Calculated properties

| Crystal | Symmetry | Theory | Electronic permittivity | Ionic permittivity | Refractive index | Birefringence | Reflectance below the gap | Electronic polarisability [Å³ per formula unit] |
|---|---|---|---|---|---|---|---|---|
| PdFeHf$_2$Sb$_2$ | I-42d | r²SCAN | 17.6 | 8.86 | 4.19 | 0.005 | 0.378 | 23.9 |